First-principles data

La3In5 (Cmcm)
functional: r2SCAN meta-GGA
formation energy: -0.7 eV/atom

Sb3GaP4 (P3m1)
functional: MACE-MPA-0 (machine-learned potential)
formation energy: 0.0 eV/atom

NbPtSi (Pnma)
functional: r²SCAN+SOC
remark: doubtful: it includes the strain energy of another functional's geometry
formation energy: -0.9 eV/atom

C13H11NO (P-1)
functional: r²SCAN+rVV10
formation energy: -0.1 eV/atom

CaSO4 (I-42m)
functional: r²SCAN+rVV10
formation energy: -2.4 eV/atom
experiment: CaSO4 (anhydrite, Cmcm): formation enthalpy = -2.4779 eV/atom (298 K)

CaLaRh4In2 (P-6m2)
functional: r2SCAN meta-GGA
formation energy: -0.5 eV/atom

K2NiF4-type Ba2ZrO4
functional: r2SCAN meta-GGA
formation energy: -3.4 eV/atom

Sc3AgO (Cmcm)
functional: r2SCAN meta-GGA
formation energy: -1.4 eV/atom